{"formula": "MnO(SeO4)", "sg": "C2/c", "case": "at 600 K", "xc": "r²SCAN+U", "median mean free path of heat carriers [nm]": 12, "v_median of heat-carrying phonons [km s⁻¹]": 3.4, "median heat-carrier lifetime [ps]": 3.1}
{"formula": "2H-PbI2", "case": "at T = 300 K", "xc": "r²SCAN+rVV10", "median mean free path of heat carriers [nm]": 13, "v_median of heat-carrying phonons [km s⁻¹]": 1.1, "median heat-carrier lifetime [ps]": 11}
{"formula": "Bi6MnTe10", "sg": "R-3m", "case": "at 300 K", "xc": "r²SCAN+rVV10", "median mean free path of heat carriers [nm]": 19, "v_median of heat-carrying phonons [km s⁻¹]": 1.2, "median heat-carrier lifetime [ps]": 15}
{"formula": "Sr3HoRhO6", "sg": "#167", "case": "at T = 300 K", "xc": "r²SCAN", "median mean free path of heat carriers [nm]": 30, "v_median of heat-carrying phonons [km s⁻¹]": 2.9, "median heat-carrier lifetime [ps]": 8.5}
{"formula": "chalcopyrite NaPN2", "case": "at T = 600 K", "xc": "r²SCAN", "median mean free path of heat carriers [nm]": 24, "v_median of heat-carrying phonons [km s⁻¹]": 4.8, "median heat-carrier lifetime [ps]": 4.2}
{"formula": "SrAs2O6", "sg": "#162", "case": "at T = 600 K", "xc": "r²SCAN", "median mean free path of heat carriers [nm]": 12, "v_median of heat-carrying phonons [km s⁻¹]": 3.5, "median heat-carrier lifetime [ps]": 4.2}
{"formula": "CuAuS", "sg": "#63", "case": "at T = 300 K", "xc": "r²SCAN", "median mean free path of heat carriers [nm]": 19, "v_median of heat-carrying phonons [km s⁻¹]": 1.8, "median heat-carrier lifetime [ps]": 10}
{"formula": "CaB2C6", "sg": "#42", "case": "at T = 600 K", "xc": "r²SCAN", "median mean free path of heat carriers [nm]": 14, "v_median of heat-carrying phonons [km s⁻¹]": 9.8, "median heat-carrier lifetime [ps]": 1.3}